Computed values

[r²SCAN+rVV10 with HSE06 band edges] I41/a SrZnF4(001) on Fm-3m MgS(100): VBO (SrZnF4 relative to MgS) = -2.90 eV, CBO (SrZnF4 relative to MgS) = 0.921 eV
[HSE06 hybrid DFT] RuSiSe (Pmn21): valence-band Nv*K* at the HSE06 level = 1.6, mh* in the lightest direction (HSE06) = 0.26 m0, HSE06-calculated hole mass mh along the highest-mass direction = 0.90 m0, minimum vertical separation between the two highest valence bands near the VBM (HSE06) = 0.03 eV, assured Nv*K* for holes (HSE06) = 1.5, assured valence-band density of states effective mass at the HSE06 level = 0.56 m0
[r2SCAN meta-GGA] CoZn6 (Fm-3m): E_f = -0.01 eV atom⁻¹
[r2SCAN meta-GGA] Sr7Ba6 (R-3m): ħω_p = 0.88 eV, vF,rms = 1.57 ×10⁵ m/s, resistivity–mean free path product (ρλ) = 105 ×10⁻¹⁶ Ω m², plasma frequency along the direction where it is lowest = 0.76 eV, largest principal plasma frequency = 0.94 eV, ρλ product along the best axis = 95.6 ×10⁻¹⁶ Ω m²